## SrGaSiH in P3m1
DFT (r2SCAN) results
hole mass (in the ab plane): 0.54 m_e
hole mass (along c): 0.58 m_e

## CsKSiOS2 in P-1
r2SCAN+rVV10 results
hole mass (at 25° from [1−11]): 0.95 m_e
hole mass (at 7° from [10−1]): 5.9 m_e

## KBe2VF8 in R-3
r2SCAN+U results
hole mass (in the ab plane): 34 m_e

## Ba3Se2S in P-3m1
r2SCAN+rVV10 results
hole mass (in the ab plane): 0.96 m_e
hole mass (along c): 0.92 m_e